Sr2MoO5 [C2], at 6 GPa by HSE06+BSE => lowest direct exciton binding energy 2.028 eV, lowest bright exciton energy 3.139 eV, n at 589 nm including e–h interaction 1.978
Sn(SH)I [C2/m] by r2SCAN+rVV10 => heat of formation -0.37 eV per atom
HfNi2Zn [Fm-3m] by r²SCAN => absorption cross section per unit volume of a small sphere in water from 400 to 700 nm 19 μm²/μm³, absorption cross section per unit volume of a small sphere in water from 700 to 1350 nm 8.3 μm²/μm³
SrGa2As2O7 [R32] by AFQMC on cohesion (against r2SCAN) => ΔE_coh (AFQMC − DFT) 0.00 eV per atom
okayamalite (B2Ca2O7Si) by r²SCAN (remark: signs depend on the cell's orientation) => r41 Pockels coefficient -0.41 pm/V, r63 Pockels coefficient -0.29 pm/V
MgCoSnS3 [Pnma] by r²SCAN => maximum local magnetic moment 2.29 Bohr magnetons, net magnetization 0.00 T, energetic preference for ferromagnetism over the lowest-lying alternative ordering -89.3 meV per magnetic atom
CoY2 [C2/m] by r²SCAN => DOS at EF 0.60 per eV per atom
AgPt9Zr2 [P4/mmm] by r²SCAN => intraband plasma frequency 4.31 eV, rms band velocity at the Fermi level 4.06 ×10⁵ m/s, interconnect figure of merit ρλ 11.9 ×10⁻¹⁶ Ω m², minimum plasma frequency 3.69 eV, maximum Drude plasma frequency 4.58 eV, resistivity × MFP along the best axis 10.6 ×10⁻¹⁶ Ω m²
Cs2Sn2O3 [Pnma] by r²SCAN => crystal density 4.71 g cm⁻³, formation energy with respect to competing phases -68 meV atom⁻¹, cohesion energy 3.92 eV per atom [lab value: density = 4.84 g/cm³ (orthorhombic)]
TiSe on Si(110) by r2SCAN with HSE06 band edges (remark: this method failed its lab check) => n-type barrier height 0.63 eV, p-type barrier height 0.49 eV
Cu2GeS3TeZn [P1], at 4 GPa by HSE06 => calculated Eg (direct) 1.154 eV
Ag2GeS2Se [Cmc21] by HSE06 => heat of formation -0.31 eV per atom